Computed values

r2SCAN meta-GGA predicts that Co5Ir (C2/m) has a cohesive energy of 5.12 eV/atom, a states at Fermi level of 0.86 per eV per atom, an unenhanced Sommerfeld coefficient of 12.18 mJ/(mol K²), a density of 11.51 g/cm³ and a formation energy with spin-orbit coupling of 0.009 eV/atom.
r2SCAN+rVV10 predicts that sulphotsumoite (Bi3Te2S) has a cohesive energy of 2.90 eV/atom, a states at Fermi level of 0.03 per eV per atom, an unenhanced Sommerfeld coefficient of 0.48 mJ/(mol K²), a density of 7.80 g/cm³ and a formation energy with spin-orbit coupling of -0.212 eV/atom. When it is measured, the density is 8.13 g/cm³ (sulphotsumoite, calculated from cell, X-ray).
r2SCAN meta-GGA gives Np3CeNa4N8 (R-3m) a cohesive energy of 4.85 eV/atom, a states at Fermi level of 0.26 per eV per atom, an unenhanced Sommerfeld coefficient of 9.9 mJ/(mol K²), a density of 7.37 g/cm³ and a formation energy with spin-orbit coupling of -1.154 eV/atom.
r2SCAN meta-GGA gives In2Al (I4/mcm) a cohesive energy of 2.71 eV/atom, a states at Fermi level of 0.41 per eV per atom, an unenhanced Sommerfeld coefficient of 2.91 mJ/(mol K²) and a density of 6.08 g/cm³.
r2SCAN meta-GGA gives MgBa5 (P4/mmm) a cohesive energy of 2.01 eV/atom, a states at Fermi level of 0.82 per eV per atom, an unenhanced Sommerfeld coefficient of 11.64 mJ/(mol K²) and a density of 3.31 g/cm³.
r2SCAN meta-GGA gives NbAmYb2O6 (Pc) a cohesive energy of 6.27 eV/atom, a states at Fermi level of 0.78 per eV per atom, an unenhanced Sommerfeld coefficient of 18.4 mJ/(mol K²), a density of 9.68 g/cm³ and a formation energy with spin-orbit coupling of -3.293 eV/atom.
r2SCAN meta-GGA predicts that Cm4Rh3Cu (Pmm2) has a cohesive energy of 5.05 eV/atom, a states at Fermi level of 0.58 per eV per atom, an unenhanced Sommerfeld coefficient of 1.64 ×10⁻⁴ k_B/K per atom, a density of 12.95 g/cm³, a net moment of 0.00 μB per formula unit and a formation energy with spin-orbit coupling of -0.651 eV/atom.
r2SCAN meta-GGA predicts that Ga2Ir3Mg3 (Immm) has a cohesive energy of 4.44 eV/atom, a states at Fermi level of 0.31 per eV per atom, an unenhanced Sommerfeld coefficient of 5.76 mJ/(mol K²), a density of 10.9 g/cm³ and a formation energy with spin-orbit coupling of -0.401 eV/atom.
r2SCAN meta-GGA predicts that VMoAl (P3m1) has a cohesive energy of 4.89 eV/atom, a states at Fermi level of 0.37 per eV per atom, an unenhanced Sommerfeld coefficient of 2.58 mJ/(mol K²) and a density of 6.59 g/cm³.
r2SCAN meta-GGA predicts that Zn2V6C (P-62m) has a cohesive energy of 4.46 eV/atom, a states at Fermi level of 0.81 per eV per atom, an unenhanced Sommerfeld coefficient of 17.28 mJ/(mol K²) and a density of 6.64 g/cm³.
r2SCAN meta-GGA predicts that FeMnNb (Imma) has a cohesive energy of 4.79 eV/atom, a states at Fermi level of 0.92 per eV per atom, an unenhanced Sommerfeld coefficient of 6.48 mJ/(mol K²) and a density of 8.17 g/cm³.
r2SCAN meta-GGA predicts that BiIn9Mg2 (P4/mmm) has a cohesive energy of 2.29 eV/atom, a states at Fermi level of 0.40 per eV per atom, an unenhanced Sommerfeld coefficient of 11.4 mJ/(mol K²), a density of 6.98 g/cm³ and a formation energy with spin-orbit coupling of -0.018 eV/atom.
r2SCAN meta-GGA gives Al2V5H2 (C2/m) a cohesive energy of 4.16 eV/atom, a states at Fermi level of 0.54 per eV per atom, an unenhanced Sommerfeld coefficient of 11.52 mJ/(mol K²) and a density of 4.96 g/cm³.
r2SCAN meta-GGA gives InCrRh2 (I4/mmm) a cohesive energy of 4.51 eV/atom, a states at Fermi level of 0.50 per eV per atom, an unenhanced Sommerfeld coefficient of 4.68 mJ/(mol K²) and a density of 10.21 g/cm³.
r2SCAN meta-GGA predicts that Sn2In7 (P-31m) has a cohesive energy of 2.54 eV/atom, a states at Fermi level of 0.50 per eV per atom, an unenhanced Sommerfeld coefficient of 10.53 mJ/(mol K²), a density of 7.23 g/cm³ and a formation energy with spin-orbit coupling of 0.055 eV/atom.
r2SCAN meta-GGA predicts that Al3Mn2V3 (Immm) has a cohesive energy of 4.23 eV/atom, a states at Fermi level of 0.43 per eV per atom, an unenhanced Sommerfeld coefficient of 8.16 mJ/(mol K²) and a density of 5.09 g/cm³.
r2SCAN+rVV10 predicts that U2LiNa3Se6 (C2/m) has a cohesive energy of 4.29 eV/atom, a states at Fermi level of 0.19 per eV per atom, an unenhanced Sommerfeld coefficient of 5.3 mJ/(mol K²), a density of 5.67 g/cm³ and a formation energy with spin-orbit coupling of -1.525 eV/atom.
r2SCAN meta-GGA predicts that In5Au (C2/m) has a cohesive energy of 2.65 eV/atom, a states at Fermi level of 0.43 per eV per atom, an unenhanced Sommerfeld coefficient of 6.00 mJ/(mol K²), a density of 8.49 g/cm³ and a formation energy with spin-orbit coupling of -0.088 eV/atom.
r2SCAN+rVV10 predicts that Bi4U3 (I-43d) has a cohesive energy of 4.33 eV/atom, a states at Fermi level of 0.78 per eV per atom, an unenhanced Sommerfeld coefficient of 12.81 mJ/(mol K²), a density of 12.13 g/cm³ and a formation energy with spin-orbit coupling of -0.310 eV/atom. Experiment gives it a density of 12.57 g/cm³ (body-centred cubic) and a formation enthalpy of -267 kJ/mol (298 K).
r2SCAN meta-GGA predicts that InRh2Pu2 (P4/mbm) has a cohesive energy of 4.61 eV/atom, a states at Fermi level of 1.26 per eV per atom, an unenhanced Sommerfeld coefficient of 14.85 mJ/(mol K²), a density of 12.61 g/cm³ and a formation energy with spin-orbit coupling of -0.683 eV/atom.
r2SCAN meta-GGA predicts that Mn2WTi (Fm-3m) has a cohesive energy of 4.86 eV/atom, a states at Fermi level of 0.25 per eV per atom, an unenhanced Sommerfeld coefficient of 2.32 mJ/(mol K²), a density of 10.89 g/cm³ and a formation energy with spin-orbit coupling of -0.075 eV/atom.
r2SCAN meta-GGA predicts that In17Sr2 (R-3m) has a cohesive energy of 2.52 eV/atom, a states at Fermi level of 0.38 per eV per atom, an unenhanced Sommerfeld coefficient of 16.9 mJ/(mol K²) and a density of 6.71 g/cm³.
r2SCAN meta-GGA predicts that Zn4Pt3MgLa2 (P-4m2) has a cohesive energy of 4.03 eV/atom, a states at Fermi level of 0.51 per eV per atom, an unenhanced Sommerfeld coefficient of 11.9 mJ/(mol K²), a density of 9.68 g/cm³ and a formation energy with spin-orbit coupling of -0.759 eV/atom.
r2SCAN+rVV10 gives UTlNaSe3 (P2_1/m) a cohesive energy of 4.18 eV/atom, a states at Fermi level of 0.36 per eV per atom, an unenhanced Sommerfeld coefficient of 5.04 mJ/(mol K²), a density of 6.95 g/cm³ and a formation energy with spin-orbit coupling of -1.235 eV/atom.
r2SCAN meta-GGA predicts that In5Zn (C2/m) has a cohesive energy of 2.18 eV/atom, a states at Fermi level of 0.42 per eV per atom, an unenhanced Sommerfeld coefficient of 6.00 mJ/(mol K²) and a density of 7.23 g/cm³.
r2SCAN meta-GGA predicts that Am2O2Se (P-3m1) has a cohesive energy of 5.42 eV/atom, a states at Fermi level of 0.56 per eV per atom, an unenhanced Sommerfeld coefficient of 6.55 mJ/(mol K²), a density of 10.56 g/cm³ and a formation energy with spin-orbit coupling of -2.919 eV/atom.
r2SCAN meta-GGA gives NpBiN (P4/nmm) a cohesive energy of 4.90 eV/atom, a states at Fermi level of 0.55 per eV per atom, an unenhanced Sommerfeld coefficient of 3.90 mJ/(mol K²) and a density of 11.6 g/cm³.
r2SCAN meta-GGA predicts that Al2PdV (P4/mmm) has a cohesive energy of 4.57 eV/atom, a states at Fermi level of 0.36 per eV per atom, an unenhanced Sommerfeld coefficient of 3.40 mJ/(mol K²) and a density of 6.07 g/cm³.
r2SCAN meta-GGA predicts that Sn4GaIn10 (I4/m) has a cohesive energy of 2.61 eV/atom, a states at Fermi level of 0.26 per eV per atom, an unenhanced Sommerfeld coefficient of 9.2 mJ/(mol K²), a density of 6.32 g/cm³ and a formation energy with spin-orbit coupling of 0.048 eV/atom.
r2SCAN meta-GGA gives ordered Zr0.5Ti0.5Mn2 (C2/m) a cohesive energy of 4.02 eV/atom, a states at Fermi level of 0.52 per eV per atom, an unenhanced Sommerfeld coefficient of 3.69 mJ/(mol K²) and a density of 6.43 g/cm³.